Computed values

formula & space group & functional & result \\
\hline
C16H11ClOSe & P-1 & r2SCAN+rVV10 & hole eff. mass (2° from a) 5.8 m_e \\
orthorhombic barium indium antimonide Ba$_3$InSb$_3$ & Cmce, No. 64 & r2SCAN+rVV10 & c-axis hole mass m$_h$,c 0.26 m_e; m$_h$* along b 0.89 m_e; hole effective mass along a 1.3 m_e \\
trigonal magnesium platinum iridium oxide MgPtIrO$_6$ & P$\bar{3}$1c, No. 163 & DFT-r2SCAN & hole effective mass in the ab plane 4.3 m_e; c-axis hole mass m$_h$,c 3.5 m_e \\
triclinic thallium tin vanadium bromide TlSn$_2$VBr$_8$ & P$\bar{1}$, No. 2 & r2SCAN+U+rVV10 & hole mass 12° off the ab-plane normal 1.1 m_e; m*$_h$ (10° off [110]) 3.2 m_e; m*$_h$ (9° off [1$\bar{1}$0]) 8.9 m_e \\
triclinic Co1 O8 P2 Ti1 & P$\bar{1}$, No. 2 & r2SCAN+U & hole effective mass at 17 degrees from the direction perpendicular to the bc plane 47 m_e \\
tetragonal potassium europium copper fluoride KEuCu$_2$F$_8$ & I422, No. 97 & DFT-r2SCAN & hole effective mass in the ab plane 31 m_e; c-axis hole mass m$_h$,c 15 m_e \\
orthorhombic calcium zinc molybdenum nitride Ca$_2$ZnMoN$_4$ & Pmn2$_1$, No. 31 & DFT-r2SCAN & m$_h$* along b 3.0 m_e; c-axis hole mass m$_h$,c 5.8 m_e; hole effective mass along a 5.9 m_e \\
monoclinic O2 S1 Sb2 & P2$_1$/m, No. 11 & r2SCAN+rVV10 & m$_h$* along b 2.3 m_e; hole effective mass at 9 degrees from the crystallographic c direction 3.8 m_e; hole effective mass at 9 degrees from the direction perpendicular to the bc plane 8.6 m_e \\